First-principles data

We ran r²SCAN on amorphous Si0.72B0.14Mg0.14O1.79 (remark: a learned potential made the glass) and found that its static relative permittivity is 4.621. When Co2Cu4Al [#12] is calculated with TM (remark: doubtful: it includes the strain energy of another functional's geometry), the E_f is -0.02 eV atom⁻¹. We ran r2SCAN+rVV10 on amorphous Ge35Sb26Se39 (remark: a learned potential made the glass) and found that its mean Z*_Ge is 1.57 e, its mean Z*_Sb is 1.23 e and its mean Z*_Se is -2.18 e. We ran r2SCAN+rVV10 with HSE06 band edges on an O-for-Te substitution (OTe) in stannous telluride (SnTe) [#62] (in the growth environment that most promotes this defect) and found that its energy of formation for net charge 0 with the electron chemical potential at the VBM is 1.10 eV and its energy of formation for net charge -2 with the electron chemical potential at the VBM is 2.64 eV.